First-principles data

- BaNdMn$_2$O$_5$ (P4/mmm, #123): r2SCAN+U (remark: In frozen waves, with the same functional and other k-points, the mode nearest to the one at 178 cm⁻¹ lies at 191, so that frequency is doubtful) per cent change in a-axis length for a unit-cell volume change of 1 per cent 0.23, Δc/c$_0$ in percent at a ΔV/V$_0$ of 1% 0.54
- BaMn(CO3)F2 (P63/m): r2SCAN+U per cent change in a-axis length for a unit-cell volume change of 1 per cent 0.22, Δc/c$_0$ in percent at a ΔV/V$_0$ of 1% 0.56